DFT results

r2SCAN predicts that Nb3Ga2 on CdTe(110) has an interfacial energy of 1.19 J/m^2.

r2SCAN+rVV10 gives gallium-arsenic-selenium glass (19 at.% Ga, 36 at.% As and 45 at.% Se) (remark: a learned potential made the glass) a density of 4.67 g/cm³.

r2SCAN predicts that Pd<sub>3</sub>Cu<sub>2</sub>Sn in #65 has a shortest Pd–Cu bond length of 2.64 Å and a shortest Pd–Sn bond length of 2.65 Å.

r2SCAN predicts that Zr<sub>6</sub>Sb<sub>2</sub>P in #189 has a wavelength of the reflectance dip of 420 nm and a reflectivity at the dip wavelength of 38 %.

r2SCAN+U gives Rb<sub>2</sub>NaCoF<sub>6</sub> in #71 a shear modulus μ of 22.6 GPa, a Young's modulus E of 58.8 GPa, a transverse contraction ratio of 0.30, a density of 4.11 g/cm³, an incompressibility K of 48.5 GPa and a universal elastic anisotropy index of 0.90.

HSE06 predicts that Nb<sub>2</sub>SiTe<sub>4</sub> in #2 has a calculated minimum direct energy gap of 0.63 eV.

r2SCAN+D3(BJ)-ATM+SOC gives L12 Pt<sub>3</sub>Sn a density of electronic states g(E) within roughly 0.2 eV on either side of the Fermi level of 0.335 states/eV per atom and a mean Fermi speed of 2.590 10⁵ m/s.

r2SCAN with HSE06 band edges predicts that As on Ge's site in Ge5Si11 in P1 (site 1a at 0.0 0.87 0.37) (remark: further charges may be stable) has a (+1/0) donor level above the valence band of 1.05 eV and a (+1/0) donor level below the conduction band of 0.02 eV.

PBEsol gives CdZnO<sub>2</sub> in #141 a lowest zone-center optical phonon frequency (negative if imaginary) of -85.44 cm^-1.

r2SCAN gives Zr2VPd in P4/mmm an orbital-resolved DOS at E<sub>F</sub> for Zr 4d (eV⁻¹ per Zr atom) of 0.85, an orbital-resolved DOS at E<sub>F</sub> for V 3d (eV⁻¹ per V atom) of 0.74 and an orbital-resolved DOS at E<sub>F</sub> for Pd 4d (eV⁻¹ per Pd atom) of 0.22.

r2SCAN shifted to the HSE06 gap gives Ca<sub>2</sub>AlTaO<sub>6</sub> in #87 a real part of the refractive index at 589 nm with the electric field perpendicular to c of 2.00 and a refractive index n<sub>c</sub> at 589 nm of 2.02.

r2SCAN gives SrCaAg<sub>3</sub> in #63 a stiffness matrix element C<sub>44</sub> of 18.7 GPa, a stiffness matrix element C<sub>55</sub> of 21.7 GPa and a stiffness matrix element C<sub>66</sub> of 16.5 GPa.

r2SCAN+U gives Cu<sub>2</sub>Mg<sub>3</sub>(PO<sub>4</sub>)<sub>3</sub> in #15 a 3d-projected electron count per Cu site in the occupied bands of 9.5, an occupied Cu 3d band centre relative to the VBM of -2.95 eV, a 3p-projected electron count per P site in the occupied bands of 1.0, an occupied P 3p band centre relative to the VBM of -6.54 eV, a 2p-projected electron count per O site in the occupied bands of 5.2 and an occupied O 2p band centre relative to the VBM of -4.27 eV.

r2SCAN+rVV10 predicts that the (110) surface of rock-salt SrSe in Fm-3m (ending in SrSe over SrSe) has a height of occupied surface states above the valence-band maximum (VBM) of 0.52 eV and a tensile surface stress τ averaged over in-plane directions of 0.5 N/m.

r2SCAN with HSE06 band edges predicts that O vacancy in Rb2Cd(SeO3)2 in R-3m has a (+2/+1) double donor level above the valence band of 0.90 eV, a (+2/+1) double donor level below the conduction band of 4.54 eV, a (+1/0) donor level above the valence band of 2.28 eV, a (+1/0) donor level below the conduction band of 3.16 eV, a (0/-1) acceptor level above the valence band of 4.66 eV and a (0/-1) acceptor level below the conduction band of 0.79 eV.

GFN1-xTB (tight binding) gives InGa3Al4As8 in R3m an average volume per atom of 22.9 A^3/atom.